With r2SCAN+rVV10, we obtain for the tetragonal Si3Ge(112) [diamond structure (110)]/tetragonal CuInS2(110) heterojunction (remark: not checked against measurements) a valence offset (film less substrate) of 0.27 eV and a conduction offset (film less substrate) of 0.38 eV.
Calculations on F-43m AlSb(110) on Pbcm PbO(100) with r2SCAN+rVV10 with HSE06 band edges yield a valence offset (film less substrate) of 0.62 eV and a conduction offset (film less substrate) of -0.73 eV.
With r2SCAN+rVV10 with dielectric-dependent hybrid r2SCAN band edges, we obtain for the tetragonal CuInSe2(101)/tetragonal CuAlSe2(101) heterojunction, lattice match 3 (remark: this method missed its lab check) a valence offset (film less substrate) of 0.23 eV and a conduction offset (film less substrate) of -1.56 eV.
With r2SCAN+rVV10 with HSE06 band edges, we obtain for F-43m GaP(110) on Pmc21 InGaN2(100) [wurtzite (11-20)] a valence offset (film less substrate) of 0.285 eV and a conduction offset (film less substrate) of 0.903 eV.